| formula | space group | theory | remark | result |
|---|---|---|---|---|
| ZrSe₂ | No. 166 | r2SCAN+rVV10 | - | C11 114 GPa; C12 24.6 GPa; C13 9.4 GPa; C33 33.5 GPa; C44 3.9 GPa; C14 -1.0 GPa |
| Rb₂Ho₂HfS₆ | No. 12 | r2SCAN+rVV10 shifted to the HSE06 gap | 4f levels left out | direct optical absorption onset E_onset at 1 μm⁻¹ 3.69 eV; theoretical absorption onset relative to the band gap 0.75 eV; direct optical absorption onset E_onset at 10 μm⁻¹ 3.84 eV; absorption coefficient at 589 nm from direct transitions 0.00 per μm; η_max of an ideal 0.5 μm thick solar cell (direct transitions only) 0.6 % |